Calculations on ordered Sr$_{2}$In$_{0.5}$Ga$_{0.5}$ in P$\bar{1}$ with r2SCAN yield a Sr 4d PDOS at E$_{F}$ (states/eV/Sr atom) of 0.32, an In 5s PDOS at E$_{F}$ (states/eV/In atom) of 0.012, an In 5p PDOS at E$_{F}$ (states/eV/In atom) of 0.62, a Ga 4s PDOS at E$_{F}$ (states/eV/Ga atom) of 0.008 and a Ga 4p PDOS at E$_{F}$ (states/eV/Ga atom) of 0.46.

Calculations on AgSc$_{2}$YN in P4/mmm with r2SCAN yield an Y 4d PDOS at E$_{F}$ (states/eV/Y atom) of 0.73, a Sc 3d PDOS at E$_{F}$ (states/eV/Sc atom) of 0.84, an Ag 4d PDOS at E$_{F}$ (states/eV/Ag atom) of 0.078 and a N 2p PDOS at E$_{F}$ (states/eV/N atom) of 0.018.

Calculations on RhNi$_{2}$Ge in P4/mmm with r2SCAN yield a Ni 3d PDOS at E$_{F}$ (states/eV/Ni atom) of 0.50, a Rh 4d PDOS at E$_{F}$ (states/eV/Rh atom) of 0.60, a Ge 4s PDOS at E$_{F}$ (states/eV/Ge atom) of 0.12 and a Ge 4p PDOS at E$_{F}$ (states/eV/Ge atom) of 0.080.

Calculations on NpPb$_{2}$Cs$_{3}$Se$_{6}$ in C2/m with r2SCAN+rVV10 yield a Pb 6s PDOS at E$_{F}$ (states/eV/Pb atom) of 0.20, a Pb 6p PDOS at E$_{F}$ (states/eV/Pb atom) of 0.023, a Np 6d PDOS at E$_{F}$ (states/eV/Np atom) of 0.069, a Np 5f PDOS at E$_{F}$ (states/eV/Np atom) of 0.85 and a Se 4p PDOS at E$_{F}$ (states/eV/Se atom) of 0.35.

With r2SCAN, we obtain for Sc5MoRu6 in Immm a Sc 3d PDOS at E$_{F}$ (states/eV/Sc atom) of 0.30, a Mo 4d PDOS at E$_{F}$ (states/eV/Mo atom) of 0.50 and a Ru 4d PDOS at E$_{F}$ (states/eV/Ru atom) of 0.32.

With r2SCAN, we obtain for Ru6Cu3Sb8 in P-3m1 a Ru 4d PDOS at E$_{F}$ (states/eV/Ru atom) of 0.81, a Cu 3d PDOS at E$_{F}$ (states/eV/Cu atom) of 0.29, a Sb 5s PDOS at E$_{F}$ (states/eV/Sb atom) of 0.048 and a Sb 5p PDOS at E$_{F}$ (states/eV/Sb atom) of 0.20.

With r2SCAN, we obtain for Pt$_{6}$Mg$_{5}$Y in P2/m an Y 4d PDOS at E$_{F}$ (states/eV/Y atom) of 0.45 and a Pt 5d PDOS at E$_{F}$ (states/eV/Pt atom) of 0.12.

With r2SCAN+rVV10, we obtain for Bi$_{3}$Sn$_{3}$Sb in P$\bar{1}$ a Sn 5s PDOS at E$_{F}$ (states/eV/Sn atom) of 0.072, a Sn 5p PDOS at E$_{F}$ (states/eV/Sn atom) of 0.39, a Bi 6s PDOS at E$_{F}$ (states/eV/Bi atom) of 0.039, a Bi 6p PDOS at E$_{F}$ (states/eV/Bi atom) of 0.46, a Sb 5s PDOS at E$_{F}$ (states/eV/Sb atom) of 0.052 and a Sb 5p PDOS at E$_{F}$ (states/eV/Sb atom) of 0.40.

Calculations on Cr$_{3}$Mn$_{3}$Te$_{8}$ in R$\bar{3}$m with r2SCAN+rVV10 yield a Mn 3d PDOS at E$_{F}$ (states/eV/Mn atom) of 0.13, a Cr 3d PDOS at E$_{F}$ (states/eV/Cr atom) of 0.082, a Te 5s PDOS at E$_{F}$ (states/eV/Te atom) of 0.007 and a Te 5p PDOS at E$_{F}$ (states/eV/Te atom) of 0.26.

With r2SCAN, we obtain for CaCo2Ga in Pmma a Ca 3d PDOS at E$_{F}$ (states/eV/Ca atom) of 0.24, a Co 3d PDOS at E$_{F}$ (states/eV/Co atom) of 0.45, a Ga 4s PDOS at E$_{F}$ (states/eV/Ga atom) of 0.039 and a Ga 4p PDOS at E$_{F}$ (states/eV/Ga atom) of 0.43.

Calculations on Al$_{2}$Mn in C2/c with r2SCAN yield a Mn 3d PDOS at E$_{F}$ (states/eV/Mn atom) of 0.50 and an Al 3p PDOS at E$_{F}$ (states/eV/Al atom) of 0.18.

With r2SCAN, we obtain for Al$_{3}$Rh$_{4}$Sc in P4/mmm a Sc 3d PDOS at E$_{F}$ (states/eV/Sc atom) of 0.20, a Rh 4d PDOS at E$_{F}$ (states/eV/Rh atom) of 0.26 and an Al 3p PDOS at E$_{F}$ (states/eV/Al atom) of 0.15.

With r2SCAN, we obtain for CuGa5 in I4/mcm a Cu 3d PDOS at E$_{F}$ (states/eV/Cu atom) of 0.10, a Ga 4s PDOS at E$_{F}$ (states/eV/Ga atom) of 0.095 and a Ga 4p PDOS at E$_{F}$ (states/eV/Ga atom) of 0.19.

Calculations on NiBa$_{2}$O$_{4}$ in I4/mmm with r2SCAN+U yield a Ba 5d PDOS at E$_{F}$ (states/eV/Ba atom) of 0.040, a Ni 3d PDOS at E$_{F}$ (states/eV/Ni atom) of 0.092 and an O 2p PDOS at E$_{F}$ (states/eV/O atom) of 0.76.

With r2SCAN, we obtain for Cu$_{3}$Ni$_{12}$Mn in P4/mmm a Mn 3d PDOS at E$_{F}$ (states/eV/Mn atom) of 0.21, a Ni 3d PDOS at E$_{F}$ (states/eV/Ni atom) of 0.80 and a Cu 3d PDOS at E$_{F}$ (states/eV/Cu atom) of 0.25.

Calculations on Fe3NiP8 in P2/m with r2SCAN yield a Fe 3d PDOS at E$_{F}$ (states/eV/Fe atom) of 0.26, a Ni 3d PDOS at E$_{F}$ (states/eV/Ni atom) of 0.099 and a P 3p PDOS at E$_{F}$ (states/eV/P atom) of 0.071.

With r2SCAN, we obtain for Y2Ni4AlGe3 in P-4m2 an Y 4d PDOS at E$_{F}$ (states/eV/Y atom) of 0.63, a Ni 3d PDOS at E$_{F}$ (states/eV/Ni atom) of 0.60, an Al 3p PDOS at E$_{F}$ (states/eV/Al atom) of 0.33, a Ge 4s PDOS at E$_{F}$ (states/eV/Ge atom) of 0.022 and a Ge 4p PDOS at E$_{F}$ (states/eV/Ge atom) of 0.35.

With r2SCAN, we obtain for ThGe$_{2}$ in Cmcm a Th 6d PDOS at E$_{F}$ (states/eV/Th atom) of 0.35, a Th 5f PDOS at E$_{F}$ (states/eV/Th atom) of 0.19, a Ge 4s PDOS at E$_{F}$ (states/eV/Ge atom) of 0.023 and a Ge 4p PDOS at E$_{F}$ (states/eV/Ge atom) of 0.19.

With r2SCAN, we obtain for ordered CaIrGe$_{0.5}$Si$_{0.5}$ in P4mm a Ca 3d PDOS at E$_{F}$ (states/eV/Ca atom) of 0.54, an Ir 5d PDOS at E$_{F}$ (states/eV/Ir atom) of 0.31, a Ge 4s PDOS at E$_{F}$ (states/eV/Ge atom) of 0.051, a Ge 4p PDOS at E$_{F}$ (states/eV/Ge atom) of 0.35 and a Si 3p PDOS at E$_{F}$ (states/eV/Si atom) of 0.32.

With r2SCAN, we obtain for NiCo$_{2}$MnN in P4/mmm a Mn 3d PDOS at E$_{F}$ (states/eV/Mn atom) of 0.27, a Co 3d PDOS at E$_{F}$ (states/eV/Co atom) of 0.81, a Ni 3d PDOS at E$_{F}$ (states/eV/Ni atom) of 0.59 and a N 2p PDOS at E$_{F}$ (states/eV/N atom) of 0.19.

Calculations on Ga$_{3}$Pt$_{4}$CrSr$_{2}$ in P$\bar{4}$m2 with r2SCAN yield a Sr 4d PDOS at E$_{F}$ (states/eV/Sr atom) of 0.37, a Cr 3d PDOS at E$_{F}$ (states/eV/Cr atom) of 0.60, a Pt 5d PDOS at E$_{F}$ (states/eV/Pt atom) of 0.28, a Ga 4s PDOS at E$_{F}$ (states/eV/Ga atom) of 0.12 and a Ga 4p PDOS at E$_{F}$ (states/eV/Ga atom) of 0.49.

Calculations on PdRhMg$_{3}$ in Cmcm with r2SCAN yield a Rh 4d PDOS at E$_{F}$ (states/eV/Rh atom) of 0.28 and a Pd 4d PDOS at E$_{F}$ (states/eV/Pd atom) of 0.082.

Calculations on ScNi3P2 in C2/m with r2SCAN yield a Sc 3d PDOS at E$_{F}$ (states/eV/Sc atom) of 0.54, a Ni 3d PDOS at E$_{F}$ (states/eV/Ni atom) of 0.57 and a P 3p PDOS at E$_{F}$ (states/eV/P atom) of 0.29.

Calculations on Ni$_{2}$La$_{3}$Si$_{4}$ in C2/m with r2SCAN yield a La 5d PDOS at E$_{F}$ (states/eV/La atom) of 0.61, a La 4f PDOS at E$_{F}$ (states/eV/La atom) of 0.065, a Ni 3d PDOS at E$_{F}$ (states/eV/Ni atom) of 0.62 and a Si 3p PDOS at E$_{F}$ (states/eV/Si atom) of 0.37.

Calculations on In$_{2}$IrBa$_{3}$ in C2/c with r2SCAN yield a Ba 5d PDOS at E$_{F}$ (states/eV/Ba atom) of 0.55, an Ir 5d PDOS at E$_{F}$ (states/eV/Ir atom) of 0.53, an In 5s PDOS at E$_{F}$ (states/eV/In atom) of 0.022 and an In 5p PDOS at E$_{F}$ (states/eV/In atom) of 0.81.

Calculations on Sc3Rh2PdGa3 in P-62m with r2SCAN yield a Sc 3d PDOS at E$_{F}$ (states/eV/Sc atom) of 0.65, a Rh 4d PDOS at E$_{F}$ (states/eV/Rh atom) of 0.39, a Pd 4d PDOS at E$_{F}$ (states/eV/Pd atom) of 0.20, a Ga 4s PDOS at E$_{F}$ (states/eV/Ga atom) of 0.033 and a Ga 4p PDOS at E$_{F}$ (states/eV/Ga atom) of 0.66.

With r2SCAN, we obtain for BaIrIn2 in Cmcm a Ba 5d PDOS at E$_{F}$ (states/eV/Ba atom) of 0.32, an Ir 5d PDOS at E$_{F}$ (states/eV/Ir atom) of 0.47, an In 5s PDOS at E$_{F}$ (states/eV/In atom) of 0.050 and an In 5p PDOS at E$_{F}$ (states/eV/In atom) of 0.44.

Calculations on AlZr4S8 in F-43m with r2SCAN yield an Al 3p PDOS at E$_{F}$ (states/eV/Al atom) of 0.062, a Zr 4d PDOS at E$_{F}$ (states/eV/Zr atom) of 0.82 and a S 3p PDOS at E$_{F}$ (states/eV/S atom) of 0.086.

With r2SCAN, we obtain for PtCu5Au4 in P4/mmm a Pt 5d PDOS at E$_{F}$ (states/eV/Pt atom) of 0.38, a Cu 3d PDOS at E$_{F}$ (states/eV/Cu atom) of 0.11 and an Au 5d PDOS at E$_{F}$ (states/eV/Au atom) of 0.089.

With r2SCAN, we obtain for AuPt$_{2}$Ir in R$\bar{3}$m an Ir 5d PDOS at E$_{F}$ (states/eV/Ir atom) of 1.36, a Pt 5d PDOS at E$_{F}$ (states/eV/Pt atom) of 1.05 and an Au 5d PDOS at E$_{F}$ (states/eV/Au atom) of 0.16.

Calculations on Al$_{4}$RhNiY$_{2}$ in Amm2 with r2SCAN yield an Y 4d PDOS at E$_{F}$ (states/eV/Y atom) of 0.84, a Ni 3d PDOS at E$_{F}$ (states/eV/Ni atom) of 0.33, a Rh 4d PDOS at E$_{F}$ (states/eV/Rh atom) of 0.32 and an Al 3p PDOS at E$_{F}$ (states/eV/Al atom) of 0.41.

Calculations on Y3Cu3Ga8 in Immm with r2SCAN yield an Y 4d PDOS at E$_{F}$ (states/eV/Y atom) of 0.62, a Cu 3d PDOS at E$_{F}$ (states/eV/Cu atom) of 0.12, a Ga 4s PDOS at E$_{F}$ (states/eV/Ga atom) of 0.037 and a Ga 4p PDOS at E$_{F}$ (states/eV/Ga atom) of 0.15.